First-principles data

Cl6 In2 Na1 V1 in Pnnm, orthorhombic; r²SCAN+U+rVV10; Néel transition temperature: 1.2 K; T_MF: 3.2 K; θ_CW: -2.6 K; magnon bandwidth: 0.91 meV; largest spin-wave velocity: 0.74 km s⁻¹
Al1 Mg1 S4 Sc1 in Imma, orthorhombic; r2SCAN; average Bader volume of Mg: 5.5 Å³; average Bader volume of Sc: 9.9 Å³; average Bader volume of Al: 5.5 Å³; average Bader volume of S: 29.7 Å³